Q: What does r2SCAN+rVV10 give for SrCaIrAl intermetallic (R3m)?
A: The Sr-site V_zz is -1.86 ×10²¹ V/m², the asymmetry parameter of the electric field gradient at Sr is 0.00, the Sr NQCC (absolute value) is 13.7 MHz, the highest zero-field quadrupole resonance frequency of the Sr nuclei is 2.29 MHz, the Ca-site V_zz is 0.23 ×10²¹ V/m² and the asymmetry parameter of the electric field gradient at Ca is 0.00.

Q: What does r2SCAN+U give for Sr2Pb2Cu2RuO8Cl (P4/mmm)?
A: The Cu-site V_zz is -12.7 ×10²¹ V/m², the asymmetry parameter of the electric field gradient at Cu is 0.00, the Cu NQCC (absolute value) is 67.6 MHz, the highest zero-field quadrupole resonance frequency of the Cu nuclei is 33.8 MHz, the Ru-site V_zz is -15.4 ×10²¹ V/m² and the asymmetry parameter of the electric field gradient at Ru is 0.00.